Computed values

With PBEsol, we obtain for monoclinic LaZrC$_4$ (C2/m, monoclinic) a unit cell volume of 159.7 Å³, a number of formula units Z of 2 and a volume per atom of 13.31 Å³.
Calculations on cubic HfZr$_3$C (Pm$\bar{3}$m, cubic) with MACE-MPA-0 (machine-learned potential) yield a unit cell volume (5 atoms) of 98.10 Å³.
Calculations on rhombohedral BaTiO$_3$ (R$\bar{3}$, rhombohedral) with r2SCAN+D3(BJ)-ATM yield a unit cell volume (hexagonal axes, 30 atoms) of 427.6 Å³.
Calculations on tetragonal Cs$_2$TeCl$_4$I$_2$ (I4/mmm, tetragonal) with PBEsol yield a unit cell volume (18 atoms) of 646.3 Å³.
Calculations on tetragonal Au$_4$TeSe (P4mm, tetragonal) with rVV10 yield a unit cell volume of 159.2 Å³ and a number of formula units Z of 1.
With PET-OMat-S (machine-learned potential), we obtain for orthorhombic TiHf (Pmm2, orthorhombic) a unit cell volume of 118.8 Å³ and a number of formula units Z of 3.
With r2SCAN+D4, we obtain for bismuthinite (Bi2S3) (Pnma) a unit cell volume (Z = 4) of 505.8 Å³ and a volume per atom of 25.29 Å³.
With CHGNet 0.3.0 (machine-learned potential), we obtain for CuCr2Se4 (Fd-3m) a unit cell volume (Z = 8) of 1131 Å³ and a volume per atom of 20.20 Å³.
With PET-MAD-S 1.6 (machine-learned potential), we obtain for hexagonal ZnTe (P6$_4$22, hexagonal) a unit cell volume (6 atoms) of 155.8 Å³ and a volume per atom of 25.96 Å³.
With r2SCAN+D3(BJ), we obtain for rhombohedral ordered Hf$_{0.75}$Zr$_{0.25}$S$_2$ (R$\bar{3}$m, rhombohedral) a unit cell volume (hexagonal axes) of 821.4 Å³ and a number of atoms in the cell of 36.
Calculations on davemaoite (CaSiO$_3$) (Pm$\bar{3}$m, cubic) with LDA yield a unit cell volume (5 atoms) of 44.46 Å³.
Calculations on orthorhombic VAg (Pmma, orthorhombic) with optPBE-vdW yield a unit cell volume of 62.51 Å³ and a number of atoms in the cell of 4.
Calculations on monoclinic CuTe$_2$S (Cm, monoclinic) with HISS yield a unit cell volume of 199.8 Å³ and a number of formula units Z of 2.
Calculations on rhombohedral MnGaF$_3$ (R3m, rhombohedral) with HSE06 yield a unit cell volume (hexagonal axes) of 229.0 Å³ and a number of formula units Z of 3.
With r2SCAN, we obtain for YAgAl (C2/m) a unit cell volume of 258.2 Å³ and a number of atoms in the cell of 12.
With PBEsol, we obtain for orthorhombic Sr$_4$Ni$_5$Pd$_3$Sn$_2$Ge$_6$ (Fmm2, orthorhombic) a unit cell volume of 1481 Å³ and a number of formula units Z of 4.
Calculations on cubic CsLaTiNbO$_6$ (F$\bar{4}$3m, cubic) with PBE yield a unit cell volume (40 atoms) of 538.3 Å³.
Calculations on tetragonal GeSb$_2$Se$_4$ (I$\bar{4}$m2, tetragonal) with SevenNet-l3i5 (machine-learned potential) yield a unit cell volume (Z = 2) of 374.2 Å³.
Calculations on orthorhombic LaYSc$_2$O$_6$ (Pmn2$_1$, orthorhombic) with r2SCAN+D3(BJ)-ATM yield a unit cell volume (20 atoms) of 254.4 Å³.
With LDA, we obtain for monoclinic Cu$_2$InAlO$_4$ (P2/m, monoclinic) a unit cell volume of 91.37 Å³, a number of formula units Z of 1 and a volume per atom of 11.42 Å³.
Calculations on trigonal SrGeSO$_6$ (P312, trigonal) with SevenNet-l3i5 (machine-learned potential) yield a unit cell volume (9 atoms) of 109.5 Å³.
With HSE06, we obtain for rhombohedral YScAl$_2$N$_4$ (R3m, rhombohedral) a unit cell volume (hexagonal axes) of 252.6 Å³ and a number of atoms in the cell of 24.
Calculations on CuIn2BiSe2 (I-4m2) with LDA yield a unit cell volume of 335.7 Å³ and a number of formula units Z of 2.
With MACE-MPA-0 (machine-learned potential), we obtain for tetragonal SrAgPO$_4$ (I$\bar{4}$, tetragonal) a unit cell volume (Z = 2) of 259.1 Å³.
With r2SCAN, we obtain for cubic SrB$_6$ (Pm$\bar{3}$m, cubic) a unit cell volume (7 atoms) of 73.43 Å³.
With HSEsol, we obtain for cubic UO (Fm$\bar{3}$m, cubic) a unit cell volume of 113.3 Å³ and a number of atoms in the cell of 8.
Calculations on Al3Ga (Pm-3m) with PBEsol yield a unit cell volume of 65.40 Å³ and a number of formula units Z of 1.
Calculations on cubic Ag$_4$CuIn (F$\bar{4}$3m, cubic) with r2SCAN yield a unit cell volume (Z = 4) of 450.1 Å³.
Calculations on orthorhombic CsDyCdSe$_3$ (Cmcm, orthorhombic) with r2SCAN yield a unit cell volume (Z = 4) of 767.3 Å³.
With MACE-MPA-0 (machine-learned potential), we obtain for tetragonal ordered Ge$_{0.8}$Si$_{0.2}$ (I4$_1$/amd, tetragonal) a unit cell volume of 452.5 Å³ and a number of atoms in the cell of 20.
With LDA, we obtain for hexagonal Sn$_2$SiC (P$\bar{6}$m2, hexagonal) a unit cell volume of 94.54 Å³ and a number of atoms in the cell of 4.
With PBEsol, we obtain for monoclinic ordered Li$_3$Ba$_2$Ta$_{0.5}$Nb$_{0.5}$N$_4$ (C2, monoclinic) a unit cell volume of 598.6 Å³, a number of atoms in the cell of 40 and a volume per atom of 14.96 Å³.